Simulation summary

Task: estimate the MACE-MPA-0 (machine-learned potential) result for CaZrP2O8 (C2/m).
Answer: atomic volume 13.8 A^3/atom

Task: estimate the r2SCAN+rVV10 result for Pt(001) on WSi2(001) (remark: this method failed its lab check).
Answer: work of separation W_sep 5.26 J/m2, W_adh (upper limit 2 × metal surface energy) 5.00 J/m2 and angle of contact 0 degrees

Task: estimate the BEEF-vdW result for Ti2Ag2Cu2InAl (P-4m2, No. 115).
Answer: atomic volume 16.4 A^3/atom

Task: estimate the r²SCAN result for Mg16Al12F (Cm).
Answer: shortest Al–F distance 1.93 Å, shortest Mg–F distance 2.01 Å, nearest-neighbour Al–Al distance 2.67 Å and shortest Mg–Al distance 2.84 Å

Q: What does r2SCAN+D3(BJ) give for CuC4N3 (Ima2, No. 46) (remark: doubtful: it relaxed to a cell whose proportions differ from the given one's by over 8%)?
A: The hole effective mass m_h* harmonically averaged over directions is 1.434 m0.

Task: estimate the r²SCAN result for Fe2Ni9Sb (P4/mmm, No. 123).
Answer: number of 3d electrons per iron atom in filled states 6.5, occupied Fe 3d band center relative to the Fermi level -3.86 eV, number of 3d electrons per nickel atom in filled states 8.9, occupied Ni 3d band center relative to the Fermi level -2.34 eV, number of 5s electrons per antimony atom in filled states 1.6 and occupied Sb 5s band center relative to the Fermi level -11.06 eV

Q: What does r2SCAN+rVV10 with HSE06 band edges give for a C-for-O substitution in Bi6WO12 (R-3, No. 148) (Wyckoff position 18f (0.04, 0.17, 0.88)) (remark: further charges may be stable)?
A: The number of singly occupied orbitals in the +4 charge state is 0.00, the number of singly occupied orbitals in the +3 charge state is 1, the number of singly occupied orbitals in the +2 charge state is 0.00 and the number of singly occupied orbitals in the -2 charge state is 0.00.

Q: What does HSE06 give for Pb3Fe2(PO4)4 (P21/c, No. 14)?
A: The largest unsigned sphere-projected magnetic moment among iron sites is 4.11 μ_B.

Q: What does r²SCAN give for Er2ReB6 (Pbam)?
A: The volume-normalised absorption cross-section of a small spherical particle in water over 400–700 nm is 10 μm²/μm³ and the volume-normalised absorption cross-section of a small spherical particle in water over 700–1350 nm is 5.9 μm²/μm³.

Q: What does HSE06 give for Mg2FeV3O11 (P-1, No. 2)?
A: The theoretical E_g is 3.47 eV.

Task: estimate the r²SCAN result for Cu2ZnO4 (I41/amd, No. 141).
Answer: shortest Cu–O distance 1.83 Å and shortest Zn–O distance 1.96 Å

Task: estimate the r²SCAN result for Y3Cu2Ge4 (C2/m, No. 12).
Answer: absorptive part of the interband relative permittivity at 3 eV 12 and absorptive part of the interband relative permittivity at 5 eV 9.1

Task: estimate the r²SCAN result for CsHSeO3 (P-1).
Answer: valence-band hole effective mass at an angle of 17° to the reciprocal axis c* 2.5 m0, effective hole mass along a direction 16 degrees from the crystallographic b axis 4.5 m0 and hole effective mass at 14° from the a axis 24 m0

Q: What does r²SCAN give for LaP3O9 (Cc, No. 9)?
A: The ⟨V_Bader⟩(La) is 19.9 Å^3, the ⟨V_Bader⟩(P) is 2.9 Å^3 and the ⟨V_Bader⟩(O) is 18.2 Å^3.

Task: estimate the r²SCAN result for the (100) surface of GdScSi (I4/mmm) (8.3 Å film).
Answer: density of states within about 0.2 eV of the Fermi energy 0.642 states/eV per atom, spin polarization ratio near the Fermi energy 71.25 % and maximum atom-resolved spin moment 7.047 μ_B

Q: What does WC give for CsRbTlInO4 (P2/m, No. 10) (remark: doubtful: it includes the strain energy of another functional's geometry)?
A: The ΔE_mix vs. P2/m Rb2TlInO4 and P2/m Cs2TlInO4 is 1.012 meV/atom.